Fe<sub>6</sub>GaGe [P-6m2] was studied in r²SCAN, where its ρλ product along the least favorable axis equals 14.3 ×10⁻¹⁶ Ω m² and its transport spin polarization equals 65 %.

Within r²SCAN, NbPd<sub>2</sub>Ge<sub>3</sub> [Pmc2<sub>1</sub>] is found to have a ρλ product along the least favorable axis of 43.8 ×10⁻¹⁶ Ω m².

Sr<sub>2</sub>RuAuN [P4/mmm] was studied in r²SCAN, where its ρλ product along the least favorable axis equals 56.0 ×10⁻¹⁶ Ω m².

Within r²SCAN, ScAuIn<sub>2</sub> [P4/mmm] is found to have a ρλ product along the least favorable axis of 13.0 ×10⁻¹⁶ Ω m².